With PET-OMat-S (machine-learned potential), we obtain for CoPtPdNi (Pmmm, #47) a volume of the unit cell (4 atoms) of 53.19 Å³.
Calculations on Ba₂Al₃FeO₈ (P3, #143) with OFR2 yield a volume of the unit cell (Z = 1) of 210.6 Å³.
Calculations on LiY₃Sc₄Si₃Te (P4/nmm, #129) with r²SCAN yield a volume of the unit cell of 552.5 Å³ and a number of formula units Z of 2.
Calculations on CoTi (Pm3̄m, #221) with WC yield a volume of the unit cell (2 atoms) of 25.58 Å³ and a volume per atom of 12.79 Å³.
With PBE+D3(BJ), we obtain for ordered Mg₀.₅Zn₀.₅O (P3m1, #156) a volume of the unit cell (4 atoms) of 47.94 Å³.
Calculations on AlN (F4̄3m, #216) with r²SCAN yield a volume of the unit cell (Z = 4) of 83.29 Å³.
Calculations on Na3TaO8 (I-42m) with r²SCAN yield a volume of the unit cell of 291.8 Å³ and a number of formula units Z of 2.
Calculations on 2H-NbTe₂ with r2SCAN+rVV10 yield a volume of the unit cell of 164.8 Å³ and a number of atoms in the cell of 6.
With PET-MAD-S 1.6 (machine-learned potential), we obtain for Na3As-type Na₃P a volume of the unit cell of 184.6 Å³ and a number of atoms in the cell of 8.
With optB86b-vdW, we obtain for BaTiN₂ (I4̄2d, #122) a volume of the unit cell (Z = 4) of 269.6 Å³.
Calculations on Ni₄SnSb₁₂ (Im3̄, #204) with r²SCAN yield a volume of the unit cell of 791.9 Å³, a number of atoms in the cell of 34 and a volume per atom of 23.29 Å³.
With PBEsol, we obtain for Hf₂ZrSiO₈ (Amm2, #38) a volume of the unit cell (Z = 2) of 256.2 Å³.
Calculations on RbBrF₂ (P6₃/mmc, #194) with HISS yield a volume of the unit cell of 219.4 Å³ and a number of formula units Z of 2.
Calculations on ordered Sn₀.₅Si₀.₅ (Amm2, #38) with r²SCAN yield a volume of the unit cell (8 atoms) of 217.2 Å³.
With r²SCAN, we obtain for TaV₃Ga₂C₂ (P3m1, #156) a volume of the unit cell of 99.52 Å³ and a number of formula units Z of 1.
Calculations on Na₈Mo₂N₄S₃O (P1, #1) with r²SCAN yield a volume of the unit cell of 340.4 Å³ and a number of formula units Z of 1.
Calculations on BaY₃Si₂ (P2₁/m, #11) with r²SCAN yield a volume of the unit cell of 340.0 Å³ and a number of formula units Z of 2.
With r²SCAN, we obtain for Ti₂NbSi₂ (P4/mbm, #127) a volume of the unit cell of 153.6 Å³ and a number of atoms in the cell of 10.
Calculations on ordered LuSb₀.₇₅P₀.₂₅ (Pm3̄m, #221) with PBE+D4 yield a volume of the unit cell of 207.1 Å³ and a number of atoms in the cell of 8.
Calculations on GdIr₂Ga₂ (P4/nmm, #129) with r²SCAN yield a volume of the unit cell of 181.0 Å³ and a number of atoms in the cell of 10.
With r2SCAN+U, we obtain for CuNi₃O₄ (I4/mmm, #139) a volume of the unit cell of 147.7 Å³ and a number of atoms in the cell of 16.
Calculations on Pb2HfSnO6 (Pmm2) with MACE-MPA-0 (machine-learned potential) yield a volume of the unit cell (10 atoms) of 143.9 Å³.
Calculations on Hf₃TaN₄ (P4/mmm, #123) with MACE-MPA-0 (machine-learned potential) yield a volume of the unit cell (Z = 1) of 91.78 Å³.
Calculations on C13H10BrNO (P-1) with r2SCAN+rVV10 yield a volume of the unit cell of 519.0 Å³, a number of formula units Z of 2 and a volume per atom of 9.980 Å³.